Ga1 Ge1 Ir2 (space group No. 31); PBEsol; volume of the unit cell: 123.2 Å³; number of formula units Z: 2; volume per atom: 15.40 Å³
Al1 Ga2 In1 Se6 (space group No. 8); LDA; unit cell volume: 456.2 Å³; number of formula units Z: 2